Task: estimate the r²SCAN result for cubic Pt3Pd3Gd2 (Im-3m) (remark: the crystal is unstable).
Answer: reaction energy for loss of gadolinium as a solid 2.98 eV per atom